Simulation summary

DFT-HSE06 gives a random solid solution of GexSn1−xS (x = 0.893) (Pnma, #62) a band gap from the valence band maximum to the conduction band edge near k = (0, 0.48, 0.09) of 1.81 eV and a band gap from the valence band maximum to the conduction band edge near k = (0, 0.38, 0.22) of 1.83 eV. DFT-HSE06 predicts that a random solid solution of CuInxAl1−xTe2 (x = 0.25) (I-42d, #122) has a gap from the valence-band maximum to the conduction-band edge at zone-boundary k = (0.5, 0.5, 0) of 2.02 eV and a band gap from the valence band maximum to the conduction band edge near k = (0.06, 0, 1) of 2.15 eV. DFT-HSE06 predicts that a random solid solution of LaxY1−xScO3 (x = 0.25) (Pnma, #62) has a band gap from the valence band maximum to the conduction band edge near k = (0.05, 0.04, 0.25) of 6.22 eV and a gap from the valence-band maximum to the conduction-band edge at zone-boundary k = (0.5, 0, 0.5) of 6.41 eV.